LiSe₈ (C2/m, no. 12) / r2SCAN+D3(BJ) / conventional cell volume (18 atoms): 455.7 Å³
LaEu₂P₂ (P-3m1, no. 164) / r2SCAN meta-GGA / volume of the conventional unit cell (5 atoms): 158.7 Å³
ZnNi2O4 (I41/a) / r2SCAN meta-GGA / unit cell volume: 273.3 Å³ / number of formula units Z: 4
Cd₃SSe₂ (Imm2, no. 44) / Stillinger-Weber (force field) / cell volume V (12 atoms): 320.4 Å³
TiRuAl₃ (P3m1, no. 156) / MS-PBEl / volume of the unit cell: 85.02 Å³ / number of formula units Z: 1
Ta₂NbGe₄Si₂ (C222, no. 21) / DFT (PBE) / cell volume (Z = 2): 285.0 Å³
La₂CdIn (Fm-3m, no. 225) / r2SCAN meta-GGA / conventional cell volume: 493.9 Å³ / number of atoms in the cell: 16 / volume per atom: 30.87 Å³
LiBiTi₂O₆ (Pmm2, no. 25) / r2SCAN meta-GGA / unit-cell volume: 129.9 Å³ / number of atoms in the cell: 10
Hf₃RhCo₂ (P4/mmm, no. 123) / SevenNet-l3i5 (machine-learned potential) / cell volume V (6 atoms): 98.10 Å³
Co₂NiAl (R3m, no. 160) / PET-OMat-S (machine-learned potential) / unit cell volume (hexagonal axes): 277.5 Å³ / number of formula units Z: 6 / volume per atom: 11.56 Å³
FeCo₂PdN (P4/mmm, no. 123) / OFR2 / unit cell volume (5 atoms): 53.99 Å³
Sr2CaTe3 (P-3m1) / DFT (PBEsol) / cell volume V (Z = 1): 207.0 Å³ / volume per atom: 34.49 Å³
TeS (P212121) / r2SCAN+rVV10 / conventional cell volume: 516.5 Å³ / number of atoms in the cell: 16 / volume per atom: 32.28 Å³
HfSn₂S₄Se₂ (P-3m1, no. 164) / PET-OMat-S+D3(BJ) (machine-learned potential) / volume of the conventional unit cell (Z = 1): 210.3 Å³
AgCuVO4 (Pnma) / r2SCAN+U / cell volume V: 334.9 Å³ / number of formula units Z: 4
TiPtSe₄ (P2/m, no. 10) / rev-vdW-DF2 / unit-cell volume: 129.9 Å³ / number of atoms in the cell: 6
BaZnO₂ (P3₁21, no. 152) / r2SCAN+rVV10 / unit cell volume (Z = 3): 199.0 Å³
Zn₂Mg₂S₃Se (Pmm2, no. 25) / DFT (PBEsol) / volume of the conventional unit cell (8 atoms): 173.2 Å³
ScHfInN (P-6m2, no. 187) / r2SCAN meta-GGA / conventional cell volume (8 atoms): 135.3 Å³
YAlCu₂O₂Se₂ (P4mm, no. 99) / DFT (PBEsol) / cell volume (8 atoms): 118.2 Å³ / volume per atom: 14.78 Å³
NbW₃Se₇Te (P3m1, no. 156) / GFN1-xTB (tight binding) / cell volume V (Z = 1): 221.3 Å³
Cs₂Ag₂HfS₄ (C222, no. 21) / rev-vdW-DF2 / unit cell volume: 519.5 Å³ / number of atoms in the cell: 18
ScSeS (P-1, no. 2) / r2SCAN meta-GGA / cell volume V: 128.8 Å³ / number of formula units Z: 2
Na₃NpO₄ (Fmmm, no. 69) / DFT (PBEsol) / unit cell volume: 839.6 Å³ / number of atoms in the cell: 64